First-principles data

TiNi15Si24 (space group No. 156)
functional: DFT-r2SCAN
magnetic moment: 0.00 μB per formula unit

Al2Te2O9 (space group No. 167)
functional: DFT-r2SCAN
total spin moment: 0.00 μB per formula unit

CoFe3V2O10 (space group P1)
functional: r2SCAN+U
total magnetic moment: 1.00 μB/formula unit

Li3ScAs2 (space group No. 164)
functional: DFT-r2SCAN
magnetic moment: 0.00 μB/formula unit

Fe7NiN2 (space group No. 139)
functional: rev-vdW-DF2
remark: another spin order may be lower
net magnetic moment: 17.53 μB/formula unit

Co3RuPtNi3 (space group Fmmm)
functional: MVS
remark: another spin order may be lower
total magnetic moment: 10.64 μB per formula unit

Ba2CoMoO6 (space group No. 225)
functional: DFT-r2SCAN
remark: other calculations of this phase find no net moment
net magnetic moment: 3.0 μB/formula unit

Cu4I3Br (space group No. 215)
functional: r2SCAN+rVV10
net moment per formula unit: 0.00 μB